Computed values

We ran r²SCAN on a (0001)-oriented surface of C40 niobium digermanide (NbGe2 termination above NbGe2) and found that its E_vac − E_F is 4.31 eV.